DFT (r2SCAN) gives NbRh5Ge in P4/mmm a volume of 14.9 Å³/atom.
DFT (r2SCAN) predicts that V₅GaC₂ in Immm has a volume of 11.3 Å³/atom.
SG4 predicts that WCu₆Al₅ in Cmmm has a volume of 13.2 Å³/atom.
TM predicts that TiIrCuAl₅ in P3m1 has a volume of 15.2 Å³/atom.
DFT (PBEsol) predicts that Y4P3Sb in Cmmm has a volume of 23.6 Å³/atom.
r2SCAN+D3(BJ)-ATM predicts that Nb2MoGe2 in P4/mbm has a volume of 16.1 Å³/atom.
MACE-MPA-0 (machine-learned potential) predicts that Ti4Mo in R-3m has a volume of 16.6 Å³/atom.
r2SCAN+rVV10 gives CH₂O₂F₂·HF in P1̄ a volume of 8.9 Å³/atom.